DFT results

La$_2$CdGeO$_6$ (R$\bar{3}$) / DFT-r2SCAN / magnetization M: 0.00 μ_B/atom
K$_2$Bi$_7$ (P$\bar{3}$m1) / DFT-r2SCAN / magnetization M: 0.00 μ_B/atom
MgPdSn (P$\bar{6}$2m) / DFT-r2SCAN / magnetization M: 0.00 μ_B/atom
Zr2B (P-3m1) / DFT-PBEsol / magnetization M: 0.00 μ_B/atom
Au$_4$I$_3$Cl (Imm2) / rev-vdW-DF2 / magnetization M: 0.00 μ_B/atom
Zr$_5$Te$_4$ (I4/m) / r2SCAN+rVV10 / magnetization M: 0.00 μ_B/atom
RuAsTe (P2$_1$/c) / DFT-r2SCAN / magnetization M: 0.00 μ_B/atom
Na$_4$Li$_2$PbO$_5$ (I4mm) / r2SCAN+rVV10 / magnetization M: 0.00 μ_B/atom
CaCd$_3$ (Pm$\bar{3}$m) / DFT-PBE / magnetization M: 0.00 μ_B/atom
AuIn2 (Fm-3m) / DFT-PBEsol / magnetization M: 0.00 μ_B/atom
LaLuTe3 (Fddd) / r2SCAN+rVV10 / magnetization M: 0.00 μ_B/atom
CaMg$_5$N$_4$ (P$\bar{3}$m1) / DFT-r2SCAN / magnetization M: 0.00 μ_B/atom